Within r2SCAN, YScO2Te in P21/m is found to have a vibrational entropy at 50 K of 12.0 J/(mol K), a vibrational entropy at 100 K of 38.5 J/(mol K), a vibrational entropy at 200 K of 88.0 J/(mol K), a vibrational entropy at 298 K of 126.5 J/(mol K), a vibrational entropy at 600 K of 205.5 J/(mol K) and a vibrational entropy at 1000 K of 267.5 J/(mol K). Within r2SCAN+U+rVV10, In2Cr3F8 in P-1 is found to have a vibrational entropy at 50 K of 58 J/(mol K), a vibrational entropy at 100 K of 144 J/(mol K), a vibrational entropy at 200 K of 289 J/(mol K), a vibrational entropy at 298 K of 395 J/(mol K), a vibrational entropy at 600 K of 604 J/(mol K) and a vibrational entropy at 1000 K of 767 J/(mol K). lithium magnesium aluminum hydride (LiMgAlH6) in P321 was studied in r2SCAN, where its vibrational entropy at 50 K equals 2.7 J/(mol K), its vibrational entropy at 100 K equals 14.4 J/(mol K), its vibrational entropy at 200 K equals 47.7 J/(mol K), its vibrational entropy at 298 K equals 81.0 J/(mol K), its vibrational entropy at 600 K equals 170.1 J/(mol K) and its vibrational entropy at 1000 K equals 261.0 J/(mol K). MnP-type MoAs in Pnma was studied in r2SCAN, where its vibrational entropy at 50 K equals 3.6 J/(mol K), its vibrational entropy at 100 K equals 16.2 J/(mol K), its vibrational entropy at 200 K equals 41.0 J/(mol K), its vibrational entropy at 298 K equals 58.8 J/(mol K), its vibrational entropy at 600 K equals 92.2 J/(mol K) and its vibrational entropy at 1000 K equals 117.4 J/(mol K). BiZnO2F in P4mm was studied in r2SCAN+rVV10, where its vibrational entropy at 50 K equals 14.5 J/(mol K), its vibrational entropy at 100 K equals 42.5 J/(mol K), its vibrational entropy at 200 K equals 92.5 J/(mol K), its vibrational entropy at 298 K equals 131.5 J/(mol K), its vibrational entropy at 600 K equals 210.5 J/(mol K) and its vibrational entropy at 1000 K equals 272.5 J/(mol K). Within r2SCAN+rVV10, calcium indium tin sulfide (CaIn4SnS8) in R3m is found to have a vibrational entropy at 50 K of 73 J/(mol K), a vibrational entropy at 100 K of 183 J/(mol K), a vibrational entropy at 200 K of 365 J/(mol K), a vibrational entropy at 298 K of 490 J/(mol K), a vibrational entropy at 600 K of 725 J/(mol K) and a vibrational entropy at 1000 K of 902 J/(mol K). Within r2SCAN, ordered Mg0.25Zn0.75S in P-43m is found to have a vibrational entropy at 50 K of 5.4 J/(mol K), a vibrational entropy at 100 K of 17.2 J/(mol K), a vibrational entropy at 200 K of 39.8 J/(mol K), a vibrational entropy at 298 K of 56.6 J/(mol K), a vibrational entropy at 600 K of 89.4 J/(mol K) and a vibrational entropy at 1000 K of 114.4 J/(mol K). Within r2SCAN, vanadium copper antimonide (V2Cu3Sb4) in P63/mmc is found to have a vibrational entropy at 50 K of 45.0 J/(mol K), a vibrational entropy at 100 K of 131.4 J/(mol K), a vibrational entropy at 200 K of 257.4 J/(mol K), a vibrational entropy at 298 K of 341.1 J/(mol K), a vibrational entropy at 600 K of 493.2 J/(mol K) and a vibrational entropy at 1000 K of 607.5 J/(mol K). KAu(IO3)4 in P1 was studied in r2SCAN, where its vibrational entropy at 50 K equals 61 J/(mol K), its vibrational entropy at 100 K equals 162 J/(mol K), its vibrational entropy at 200 K equals 329 J/(mol K), its vibrational entropy at 298 K equals 457 J/(mol K), its vibrational entropy at 600 K equals 727 J/(mol K) and its vibrational entropy at 1000 K equals 947 J/(mol K). MgGaON in Pca21 was studied in r2SCAN, where its vibrational entropy at 50 K equals 2.0 J/(mol K), its vibrational entropy at 100 K equals 11.6 J/(mol K), its vibrational entropy at 200 K equals 37.6 J/(mol K), its vibrational entropy at 298 K equals 62.4 J/(mol K), its vibrational entropy at 600 K equals 120.4 J/(mol K) and its vibrational entropy at 1000 K equals 168.4 J/(mol K). Within r2SCAN, LaSeF in P63/mmc is found to have a vibrational entropy at 50 K of 10.8 J/(mol K), a vibrational entropy at 100 K of 35.4 J/(mol K), a vibrational entropy at 200 K of 75.0 J/(mol K), a vibrational entropy at 298 K of 102.0 J/(mol K), a vibrational entropy at 600 K of 152.4 J/(mol K) and a vibrational entropy at 1000 K of 190.2 J/(mol K). ZnInCrS4 in Imma was studied in r2SCAN, where its vibrational entropy at 50 K equals 16.1 J/(mol K), its vibrational entropy at 100 K equals 55.3 J/(mol K), its vibrational entropy at 200 K equals 134.4 J/(mol K), its vibrational entropy at 298 K equals 193.9 J/(mol K), its vibrational entropy at 600 K equals 309.4 J/(mol K) and its vibrational entropy at 1000 K equals 396.9 J/(mol K).